First-principles data

Q: What does r²SCAN give for monoclinic strontium orthosilicate?
A: The orientation-averaged linear expansion coefficient α(300 K) is 10.9 ppm/K, the direction-averaged linear thermal expansivity at 300 K from a full quasi-harmonic calculation is 11.8 ppm/K, the Gruneisen constant at 300 K is 1.31, the rate of pressure rise with temperature at constant volume at 300 K is 2.9 MPa/K, the zero-point volume expansion is 0.72 % of volume and the equilibrium volume at 300 K is 14.17 Å³/atom.